DFT results

At the r2SCAN level, monoclinic Bi3AsSe3 in P21/m shows a K0 of 22 GPa.